Simulation summary

Q: What does DFT-PBEsol give for intermetallic Nb6AgHg3 (No. 38)?
A: The unit cell volume is 365.0 Å³ and the number of formula units Z is 2.

Q: What does DFT-r2SCAN give for iron boride (Fe5B) (No. 63)?
A: The unit cell volume is 252.7 Å³, the number of formula units Z is 4 and the volume per atom is 10.53 Å³.

Q: What does r2SCAN+rVV10 give for boron antimonide (BSb) (No. 156)?
A: The unit-cell volume is 72.87 Å³ and the number of atoms in the cell is 4.

Q: What does DFT-r2SCAN give for chalcopyrite cadmium silicon arsenide?
A: The volume of the conventional unit cell (Z = 4) is 383.1 Å³ and the volume per atom is 23.95 Å³.

Q: What does DFT-r2SCAN give for rocksalt barium selenide?
A: The unit cell volume is 295.3 Å³, the number of formula units Z is 4 and the volume per atom is 36.91 Å³.

Task: estimate the AM05 result for niobium molybdenum nitride (NbMoN2) (No. 26).
Answer: cell volume (Z = 2) 82.35 Å³

Task: estimate the revM06 result for LiScSeTe (No. 160).
Answer: unit cell volume (hexagonal axes) 349.9 Å³ and number of atoms in the cell 12

Q: What does SevenNet-0 (machine-learned potential) give for ordered W0.5Mo0.5O3 (No. 90)?
A: The unit-cell volume (16 atoms) is 229.2 Å³.

Task: estimate the DFT (LDA) result for intermetallic PtNi3Sn4 (No. 160).
Answer: volume of the conventional unit cell (hexagonal axes, 24 atoms) 399.6 Å³ and volume per atom 16.65 Å³

Task: estimate the DFT-r2SCAN result for intermetallic La2Cu3Ga4Sn (No. 115).
Answer: unit cell volume 194.4 Å³ and number of formula units Z 1

Task: estimate the DFT-HSE06 result for francium scandium selenide (FrScSe2) (No. 166).
Answer: cell volume (hexagonal axes) 359.6 Å³ and number of atoms in the cell 12

Task: estimate the DFT-r2SCAN result for ruthenium antimonide (RuSb) (No. 62).
Answer: cell volume 148.0 Å³ and number of formula units Z 4

Q: What does rev-vdW-DF2 give for Cr3C2 (Pnma)?
A: The unit cell volume (Z = 4) is 173.2 Å³.

Q: What does DFT-r2SCAN give for intermetallic Cr3Rh5 (No. 38)?
A: The cell volume V is 216.6 Å³, the number of atoms in the cell is 16 and the volume per atom is 13.54 Å³.

Q: What does PBE+D3 give for Be3ZnS3Se (No. 160)?
A: The volume of the conventional unit cell (hexagonal axes, 24 atoms) is 389.3 Å³ and the volume per atom is 16.22 Å³.

Task: estimate the DFT-r2SCAN result for Cs2SnCl3Br (I4mm).
Answer: volume of the conventional unit cell (14 atoms) 547.6 Å³ and volume per atom 39.12 Å³

Task: estimate the DFT-r2SCAN result for intermetallic Pd13Zn3 (No. 38).
Answer: unit cell volume (32 atoms) 469.4 Å³ and volume per atom 14.67 Å³

Task: estimate the DFT-PBEsol result for strontium tantalum oxide (Sr3Ta2O7) (No. 139).
Answer: conventional cell volume (24 atoms) 330.2 Å³ and volume per atom 13.76 Å³

Q: What does r2SCAN+D4 give for xenotime terbium orthophosphate?
A: The volume of the conventional unit cell (Z = 4) is 287.8 Å³.

Q: What does DFT-HSE06 give for Rb2TeO2F4 (I4/m) (remark: doubtful: two programs disagree under PBEsol)?
A: The cell volume (Z = 2) is 360.8 Å³ and the volume per atom is 20.05 Å³.

Q: What does r2SCAN+U+rVV10 give for thallium cobalt vanadium chloride (TlCoVCl6) (No. 5)?
A: The unit cell volume is 473.9 Å³ and the number of formula units Z is 2.

Task: estimate the r2SCAN+rVV10 result for AuGe2As3 (No. 9).
Answer: volume of the conventional unit cell (Z = 4) 562.6 Å³

Q: What does MACE-MPA-0 (machine-learned potential) give for GeO2 (P63/mmc)?
A: The unit cell volume is 256.3 Å³ and the number of atoms in the cell is 12.

Task: estimate the DFT-r2SCAN result for zirconium vanadium germanide (ZrVGe) (No. 139).
Answer: unit cell volume 202.6 Å³ and number of formula units Z 4